DFT results

compound & space group & method & result \\
\hline
Zr2VC2N & P-3m1 & MS2 & volume of the unit cell (6 atoms) 67.50 Å³ \\
TiWGe2 & P4mm & PBE & cell volume V (4 atoms) 63.20 Å³ \\
BaAgPuSe3 & Cmcm & r2SCAN+rVV10 & unit-cell volume 658.1 Å³; number of formula units Z 4; volume per atom 27.42 Å³ \\
PbLa2Cu2O6 & I4/mmm & SevenNet-0 (machine-learned potential) & cell volume V 304.2 Å³; number of formula units Z 2 \\
wurtzite CdSe & P6_3mc, hexagonal & PBE & conventional cell volume 119.6 Å³; number of atoms in the cell 4 \\
NbSi4C5 & I-4, tetragonal & PBEsol & volume of the conventional unit cell (Z = 2) 221.4 Å³ \\
Th2CdTe & Fm-3m, cubic & PBEsol & unit cell volume (16 atoms) 438.9 Å³ \\
CaHfO3 & P6_3/mmc, hexagonal & PBEsol & cell volume V (30 atoms) 417.1 Å³ \\
In4Al2P3Sb3 & Cm, monoclinic & PET-OMat-S (machine-learned potential) & cell volume (24 atoms) 699.0 Å³ \\
Be2ZnCd2SSe4 & Cm, monoclinic & HSE06 & cell volume V (20 atoms) 437.6 Å³ \\
TaAg4 & I4/m, tetragonal & r2SCAN+SOC & unit cell volume 171.0 Å³; number of formula units Z 2 \\
Hf2NbAu & P4/mmm & HSE06 & unit-cell volume 78.69 Å³; number of formula units Z 1 \\
Hf8In3GaC4 & Imm2, orthorhombic & PET-OMat-S (machine-learned potential) & unit cell volume 558.9 Å³; number of formula units Z 2 \\
Ca3Ni5O12 & R3, rhombohedral & r2SCAN & conventional cell volume (hexagonal axes, 60 atoms) 633.0 Å³ \\
SnPbGeSiO8 & Pmmm, orthorhombic & PBEsol & volume of the unit cell 131.4 Å³; number of formula units Z 1; volume per atom 10.95 Å³ \\
InGa5Sb6 & Pmm2, orthorhombic & PET-OMat-S (machine-learned potential) & volume of the unit cell (12 atoms) 372.5 Å³ \\
SnCSi6 & Pmm2, orthorhombic & r2SCAN+rVV10 & unit cell volume 147.1 Å³; number of formula units Z 1 \\
CuAl2O3(OH) & P2_1/c, monoclinic & r2SCAN+D4 & unit cell volume 280.6 Å³; number of atoms in the cell 32 \\
VIr2Zn & P4/mmm & PET-MAD-S 1.6 (machine-learned potential) & cell volume V (4 atoms) 54.77 Å³ \\
La5AuS4 & C2/m, monoclinic & r2SCAN+rVV10 & unit cell volume 524.2 Å³; number of atoms in the cell 20; volume per atom 26.21 Å³ \\
Mg2La2Sb2As & I4/mmm, tetragonal & r2SCAN & cell volume V 405.7 Å³; number of formula units Z 2 \\
BaCu2B2 & I4/mmm, tetragonal & vdW-DF-cx & volume of the unit cell 158.3 Å³; number of formula units Z 2 \\
Fe7Pt6 & R-3m, rhombohedral & PET-OMat-S (machine-learned potential) & conventional cell volume (hexagonal axes) 494.8 Å³; number of formula units Z 3 \\
CdBe5S5Se & P3m1, trigonal & HSE06 & cell volume 196.0 Å³; number of formula units Z 1; volume per atom 16.33 Å³ \\